Simulation summary

ScNi₂Al₅ (I4/mmm) by DFT-r2SCAN → energy above the ground-state hull 33 meV/atom, E_coh 4.48 eV atom⁻¹, DOS at EF 0.37 per eV per atom, unenhanced Sommerfeld coefficient γ 6.88 mJ/(mol K²), density 4.25 g/cc
BaSr2Mg2 (P4/mbm) by DFT-r2SCAN → energy above the ground-state hull 68 meV/atom, DOS at EF 0.82 per eV per atom, unenhanced Sommerfeld coefficient γ 9.60 mJ/(mol K²), density 2.91 g/cc
Y₄Pt₃Zn (Imm2) by DFT-r2SCAN → energy above the ground-state hull 27 meV/atom, E_coh 5.46 eV atom⁻¹, DOS at EF 0.65 per eV per atom, unenhanced Sommerfeld coefficient γ 12.16 mJ/(mol K²), density 9.24 g/cc, DFT+SOC formation energy -1.070 eV atom⁻¹
LaAu₄ZnAl₂ (R3̄m) by DFT-r2SCAN → energy above the ground-state hull 78 meV/atom, E_coh 3.85 eV atom⁻¹, DOS at EF 0.36 per eV per atom, unenhanced Sommerfeld coefficient γ 6.80 mJ/(mol K²), density 11.26 g/cc, DFT+SOC formation energy -0.580 eV atom⁻¹